First-principles data

lead tetraborate (PbB4O7) (Pmn21, orthorhombic), at a temperature of 600 K by DFT-r2SCAN -> cutoff frequency for 50% of the phonon heat transport 194 cm^-1, cutoff frequency for 90% of the phonon heat transport 604 cm^-1
wurtzite gallium(III) nitride (P63mc, hexagonal), Br_N, Δμ at the growth limit of lowest defect ΔHf by r²SCAN with HSE06 band edges (remark: further charges may be stable) -> formation energy at the VBM for charge state +2 -0.21 eV, formation energy at the VBM for charge state +1 2.88 eV, formation energy at the VBM for charge state 0 6.05 eV
magnesium nickel nitride Mg2NiN2 (C2/m, monoclinic), +3% (001) biaxial strain by DFT-PBEsol -> lowest optical phonon frequency at Γ (imaginary shown as negative) 133.0 cm^-1
lanthanum yttrium selenide La3YSe6 (R-3, rhombohedral) by r²SCAN+rVV10 -> dNN(Y–Se) 2.81 angstrom, dNN(La–Se) 2.97 angstrom
Mn2MoSeTe5 (Cm, monoclinic) by rVV10 (remark: doubtful) -> DOS near EF (about ±0.2 eV) 0.313 states/eV per atom, DOS spin polarization near EF 27.33 %, maximum atom-resolved spin moment 1.801 Bohr magnetons
CuSc2AsS2 (I-4m2, tetragonal) by N12 -> incompressibility 68 GPa
MnFe2Ni3 (P2/m) by DFT-PBEsol -> DOS near EF (about ±0.2 eV) 1.007 states/eV per atom, DOS spin polarization near EF 23.72 %, Hill-averaged shear modulus GH 101.7 GPa, Hill-averaged Young's modulus 255.7 GPa, maximum atom-resolved spin moment 2.485 Bohr magnetons, Voigt-Reuss-Hill Poisson ratio ν_VRH 0.257
α-CaF2 (111)/SiO2 (101) [P41212] heterostructure by r²SCAN+rVV10 with HSE06 band edges -> hole barrier from CaF2 into SiO2 -0.843 eV, electron barrier from SiO2 into CaF2 1.09 eV